DFT results

r²SCAN predicts that YbP2O4Cl (No. 47) has a cell volume V of 337.4 Å³, a number of formula units Z of 2 and a volume per atom of 21.09 Å³.

rev-vdW-DF2 gives LuAuGe (No. 186) a cell volume V of 120.2 Å³ and a number of formula units Z of 2.

r2SCAN+rVV10 gives NaCuCO3 (P21/m) a cell volume V of 133.2 Å³, a number of formula units Z of 2 and a volume per atom of 11.10 Å³.

r2SCAN+rVV10 predicts that LiCuSc2Se4 (No. 6) has a cell volume V (Z = 1) of 170.3 Å³.

r²SCAN gives NaCrVF6 (No. 7) a cell volume V (18 atoms) of 223.9 Å³.

DFT-LDA gives rock-salt PbSe (Fm-3m) a cell volume V of 219.1 Å³, a number of formula units Z of 4 and a volume per atom of 27.39 Å³.

r²SCAN predicts that Ti2PtAl5 (No. 65) has a cell volume V (Z = 2) of 242.9 Å³.

r2SCAN+rVV10 gives barium tellurite (No. 160) a cell volume V (hexagonal axes, 15 atoms) of 254.8 Å³.

HSE gives Ta2Ni3Ir (No. 166) a cell volume V (hexagonal axes) of 241.1 Å³ and a number of atoms in the cell of 18.

r²SCAN predicts that AgZnInTe3 (No. 8) has a cell volume V (Z = 2) of 385.5 Å³.

r2SCAN+rVV10 gives C16H19 (No. 2) a cell volume V (70 atoms) of 575.4 Å³.

r²SCAN gives barium thiosilicate (No. 11) a cell volume V (14 atoms) of 382.6 Å³.